compound	symmetry	case	theory	remark	result
3R-CuRhO2	-	He_{i}	r²SCAN	-	change of the cell's net moment with one He atom added 0.00 μB
Lu2Se3 (lutetium(III) selenide)	C2/c, no. 15	-	PBEsol	doubtful	static permittivity 19.2
YGeH	Cmcm, no. 63	-	r²SCAN	-	bulk modulus 84 GPa
Li8GeO6	P63cm	-	r²SCAN	-	electron mass (in the ab plane) 0.65 m_e; electron mass (along c) 0.61 m_e
BaPdGa4	Pmma	-	r²SCAN	-	absorption of a small sphere in water (400 to 700 nm) 13 μm²/μm³; absorption of a small sphere in water (700 to 1350 nm) 5.1 μm²/μm³
Ti2PdCu2	Immm, no. 71	-	r²SCAN	-	bulk modulus 152 GPa
non-crystalline silicon scandium tantalum oxide (Sc/(Si+Sc+Ta) = 0.27, Ta/(Si+Sc+Ta) = 0.08)	-	-	HSE06	a learned potential made the glass	computed gap with tail states 5.541 eV
Mg2Sc2Cu	I4/mmm, no. 139	-	PET-OMat-S (machine-learned potential)	-	elastic constant C44 46.82 GPa; Poisson's ratio (Hill average) 0.250; longitudinal speed of sound in a polycrystal 5.361 km/s; transverse speed of sound in a polycrystal 3.094 km/s; elastic Debye temperature 371.3 K
K2Ca4Si8O21	P-1, no. 2	-	r²SCAN	-	distance to the next valence band 0.02 eV
Y4Rh2IrCu	P4/mmm, no. 123	-	r²SCAN	-	interband ε2 (3 eV) 9.7; interband ε2 (5 eV) 11
Ta6CrRu	I4/mmm	-	r²SCAN	-	nearest neighbours (Ta–Cr) 2.73 Å; nearest neighbours (Ta–Ru) 2.73 Å; nearest neighbours (Ta–Ta) 2.82 Å
AgRhSe2	R-3m, no. 166	-	r²SCAN	-	electron density of states mass 0.85 m_e; effective density of conduction states at 300 K 2e+19 per cm³; distance to the next conduction band 2.15 eV; hole mass 1.5 m_e; hole density of states mass 4.7 m_e; effective density of valence states at 300 K 2.6e+20 per cm³
Rb2VBr4Cl2	I4/mmm, no. 139	-	r2SCAN+U+rVV10	-	energy above hull 8 meV/atom; density 3.85 g/cm³
HfZrO4 (HZO)	Pc, no. 7	Al_{Zr}–Al_{Zr}, ordered alloy	HSE06	the host may rearrange around Al_Zr–Al_Zr(0); the host may rearrange around Al_Zr(+1)	binding energy (positive if they attract) (Fermi level at the host's own trapped hole's level) 1.05 eV
Ba5GeSi2	I4/mcm, no. 140	-	r²SCAN	metallic, and in good metals electrons carry most of the heat	bulk over shear modulus 1.68; longitudinal sound speed 3.22 km/s; transverse sound speed 1.86 km/s; mean sound speed 2.06 km/s; Debye temperature 183 K; minimum lattice thermal conductivity 0.34 W/(m K)
Li2MnBr6	P-31m, no. 162	-	r2SCAN+U+rVV10	-	Curie temperature 35 K; mean field temperature 46 K; Curie Weiss temperature 46 K; magnon bandwidth 12 meV; spin wave stiffness 56 meV Å²; exchange stiffness 0.30 pJ/m